First-principles data

DFT-r2SCAN gives Mg₅Pd₄Sn (P4/mmm) a conventional cell volume (Z = 1) of 172.3 Å³. DFT-HSE06 gives TaSn2 (P6422) a conventional cell volume (Z = 3) of 183.4 Å³. PET-OMat (a learned potential that was trained on PBE), at its own relaxed structure and not DFT's gives YGa₂ (P6/mmm) a conventional cell volume of 63.42 Å³, a number of formula units Z of 1 and a volume per atom of 21.14 Å³. DFT-PBE gives LaYCo₁₀ (Pmmm) a conventional cell volume (Z = 1) of 169.9 Å³ and a volume per atom of 14.16 Å³. DFT-PBE gives TiMoAl₄ (Amm2) a conventional cell volume of 187.9 Å³, a number of atoms in the cell of 12 and a volume per atom of 15.66 Å³. DFT-PBEsol predicts that BaPdCuGa (R3m) has a conventional cell volume (hexagonal axes, 12 atoms) of 271.3 Å³. DFT-r2SCAN predicts that YTaO₄ (Cmc2₁) has a conventional cell volume of 315.6 Å³, a number of atoms in the cell of 24 and a volume per atom of 13.15 Å³. DFT (LDA) gives BaMgPd₂In₂ (P-3m1) a conventional cell volume (6 atoms) of 140.4 Å³. DFT (LDA) predicts that Pb₃ZrSn₂O₉ (Amm2) has a conventional cell volume (Z = 2) of 407.6 Å³ and a volume per atom of 13.59 Å³. DFT-r2SCAN predicts that Ba₂Si₂Se (C2/c) has a conventional cell volume (Z = 8) of 1450 Å³. DFT (LDA) gives LaYO₃ (P3m1) a conventional cell volume (5 atoms) of 71.28 Å³. DFT-r2SCAN predicts that Pd₆Sn₂Sb (P-62m) has a conventional cell volume of 154.4 Å³ and a number of formula units Z of 1. DFT-r2SCAN gives NiCuBe6 (Fm-3m) a conventional cell volume of 274.9 Å³ and a number of atoms in the cell of 32. PBE+D3(BJ) predicts that ordered AlSe₀.₇₅S₀.₂₅ (P3m1) (remark: doubtful) has a conventional cell volume (8 atoms) of 190.0 Å³. DFT-PBEsol predicts that CuZnScSe3 (Cm) has a conventional cell volume of 278.1 Å³ and a number of atoms in the cell of 12. r²SCAN+U gives MnI₂Cl₄ (I-4) a conventional cell volume of 801.8 Å³ and a number of formula units Z of 2. DFT-r2SCAN predicts that SrCa₂₆F₅₄ (Fm-3m) has a conventional cell volume of 4368 Å³, a number of formula units Z of 4 and a volume per atom of 13.48 Å³. vdW-DF-cx predicts that LaIn₃ (Pm-3m) has a conventional cell volume (Z = 1) of 104.8 Å³. HSE06+D3(BJ) gives Hf₂Sn₃S₁₀ (P-3m1) a conventional cell volume (15 atoms) of 323.2 Å³ and a volume per atom of 21.54 Å³. optB88-vdW predicts that Sr₂CN₂ClBr (Cm) has a conventional cell volume (Z = 2) of 312.3 Å³. r²SCAN+rVV10 gives RbNaNb₂Se₄ (P6₃/mmc) a conventional cell volume of 349.9 Å³ and a number of formula units Z of 2. DFT-PBEsol gives MgCu₂Zn₃O₆ (P31m) a conventional cell volume of 139.8 Å³ and a number of formula units Z of 1. DFT-r2SCAN gives MgCdZnO₃ (P3m1) a conventional cell volume (6 atoms) of 79.56 Å³. DFT-r2SCAN gives Sc₄CSeS (Imma) a conventional cell volume of 549.9 Å³ and a number of atoms in the cell of 28.